Computed values

At the vdW-DF-cx level, Ti2MoAu [Ama2] (remark: doubtful: it includes the strain energy of another functional's geometry) shows a formation energy of -0.3 eV/atom. According to r2SCAN+rVV10, non-crystalline SnO2–In2O3–SiO2–ZnO (63.3 mol% SnO2, 11.1 mol% In2O3, 15.6 mol% SiO2, 10 mol% ZnO) (remark: a learned potential made the glass) has a Cahill-Pohl minimum thermal conductivity at 300 K of 0.93 W/(m K), a Cahill-Pohl minimum thermal conductivity at high temperature of 1.0 W/(m K), a longitudinal speed of sound of 5.06 km/s and a transverse speed of sound of 2.59 km/s. According to HSE06, Er4Na5Si4O16F [No. 82] has an electronic permittivity of 2.87, a refractive index of 1.69, a birefringence of 0.012, a reflectance below the gap of 0.066 and an electronic polarisability of 32.3 Å³ per formula unit. According to PBEsol, CuAu7 [No. 139] has a formation energy of 0.0 eV/atom. According to HSE06, Y2O2Te [No. 139] has a computed band gap of 1.7 eV. According to HSE06, interfacial As on Si lattice sites at the Ag(111)/Si(111) contact (1.95×10¹⁴/cm²) (remark: an idealized interface; the same calculation in r2SCAN failed its lab check) has a shift of the electron barrier (doped less clean) of -0.19 eV. At the PBEsol level, a neutral F vacancy (12-fold site) in Ba2CuF6 [Cmce] (36-atom cell, from the pure elements) shows a formation energy of 3.4 eV. According to r2SCAN shifted to the HSE06 gap, CdSO4 [No. 63] has an onset of direct absorption at 1 per μm of 6.65 eV, a computed onset above band gap of 1.62 eV, an onset of direct absorption at 10 per μm of 7.32 eV, a direct absorption at 589 nm of 0.00 per μm and an efficiency of an ideal solar cell 0.5 μm thick by direct absorption of 0.0 %. According to r2SCAN, RuMnY2Si2 [No. 115] has a unscreened plasma energy of free electrons of 2.79 eV, a least unscreened plasma energy over polarisations of 2.49 eV, a lowest plasmon of 16.29 eV, a plasmonic quality −ε1/ε2 at 633 nm of 0.11, a sunlight absorbed by an opaque piece of 49 % and a daylight through a 10 nm film of 33 %. At the r2SCAN+rVV10 shifted to the HSE06 gap level, C13H10AgF3N4O3S [P-1] shows a computed onset above band gap of 0.16 eV, an onset of direct absorption at 10 per μm of 3.65 eV, a direct absorption at 589 nm of 0.00 per μm and an efficiency of an ideal solar cell 0.5 μm thick by direct absorption of 5.1 %. According to r2SCAN+U, CoSrAs2O7 [No. 14] has a magnetic moment of 0.0 μB/atom. According to r2SCAN+U+rVV10, ordered Zr0.5Ti0.5Br2 [No. 8] has a quadrupole coupling size (Ti) of 18.1 MHz and a highest NQR line (Ti) of 3.88 MHz.